Calculated properties

Crystal & Method & Remark & Result \\
\hline
3C-SiC(001) with an erbium arsenide overlayer & r²SCAN with HSE06 band edges & this method failed its lab check; 4f levels left out & n-type Schottky barrier height 0.61 eV; p-type Schottky barrier height 1.61 eV \\
Ni2Ge on BeTe(001) & r²SCAN with HSE06 band edges & this method failed a lab check: a barrier's change between two contacts on one III–V crystal; this method failed a lab check: a barrier's change between two nitrides or other such compounds on Si or Ge & n-type Schottky barrier height 2.06 eV; p-type Schottky barrier height 0.35 eV \\
diamond(111) with a dititanium nitride overlayer & r²SCAN with HSE06 band edges & this method failed its lab check & n-type Schottky barrier height 4.13 eV; p-type Schottky barrier height 1.17 eV \\
cesium azide (112) (I4/mcm) covered by NbRu(101) (P4/mmm) & r²SCAN+rVV10 with HSE06 band edges & this method failed a lab check: a barrier's change between two metals on one substrate & n-type Schottky barrier height 1.72 eV; p-type Schottky barrier height 3.68 eV \\
1L zirconium trisulfide on a palladium(110) electrode & r²SCAN+rVV10 with HSE06 band edges & the sheet didn't stay whole; this method failed a lab check: a barrier's change between two contacts, against spectra & n-type Schottky barrier height 0.492 eV; p-type Schottky barrier height 1.532 eV \\
CuPd(110)/tantalum pentoxide (110) interface & r²SCAN+rVV10 with HSE06 band edges & - & n-type Schottky barrier height 2.23 eV \\
nickel(001)/disilicon dinitride oxide (010) interface & r²SCAN+rVV10 with HSE06 band edges & - & n-type Schottky barrier height 4.12 eV \\
barium titanate (100) (Amm2) covered by zirconium disilicide (010) (Cmcm) & r²SCAN+rVV10 with HSE06 band edges & this method failed a lab check: a barrier's change between two metals on one substrate & n-type Schottky barrier height 0.32 eV; p-type Schottky barrier height 3.19 eV \\
lithium nitride (10-10) (P6/mmm) covered by titanium diantimonide (101) (I4/mcm) & r²SCAN+rVV10 with HSE06 band edges & this method failed a lab check: a barrier's change between two metals on one substrate & n-type Schottky barrier height 1.30 eV; p-type Schottky barrier height 0.71 eV \\
silicon(111) with a dinickel silicide overlayer, with interfacial B & r²SCAN with HSE06 band edges & this method failed its lab check & n-type Schottky barrier height 0.91 eV; p-type Schottky barrier height 0.21 eV \\
1L tin monosulfide on a tantalum disulfide electrode & r²SCAN+rVV10 with HSE06 band edges & this method failed a lab check: a barrier's change between two contacts, against spectra & n-type Schottky barrier height 1.899 eV; p-type Schottky barrier height 0.238 eV \\
strontium zirconate (110) (Pm-3m) covered by scandium monogermanide (010) (Cmcm) & r²SCAN+rVV10 with HSE06 band edges & this method failed a lab check: a barrier's change between two metals on one substrate & n-type Schottky barrier height 0.73 eV; p-type Schottky barrier height 4.12 eV \\
AlGaN2(010) (Pmc21) [wurtzite (10-10)] covered by zirconium nitride (100) (Fm-3m) & r²SCAN+rVV10 with HSE06 band edges & this method failed a lab check: a barrier's change between two metals on one substrate & n-type Schottky barrier height 1.84 eV; p-type Schottky barrier height 2.55 eV \\
calcium iodide (0001) (P-3m1) covered by silver(111) (Fm-3m) & r²SCAN+rVV10 with HSE06 band edges & this method failed a lab check: a barrier's change between two metals on one substrate & n-type Schottky barrier height 1.09 eV; p-type Schottky barrier height 3.19 eV \\
aluminum arsenide (001) with an yttrium overlayer & r²SCAN with HSE06 band edges & this method failed a lab check: a barrier's change between two contacts on one III–V crystal; this method failed a lab check: a barrier's change between two nitrides or other such compounds on Si or Ge & n-type Schottky barrier height 0.36 eV; p-type Schottky barrier height 1.63 eV \\
boron carbide (010) (Cm) covered by molybdenum dioxide (101) (P42/mnm) & r²SCAN+rVV10 with HSE06 band edges & this method failed a lab check: a barrier's change between two metals on one substrate & n-type Schottky barrier height 2.40 eV; p-type Schottky barrier height 1.38 eV \\